Compound & Symmetry & Functional & Conventional cell volume [Å³] & Number of atoms in the cell \\
\hline
Ti$_{2}$N$_{2}$O & C2/m & DFT (PBEsol) & 291.6 & 30 \\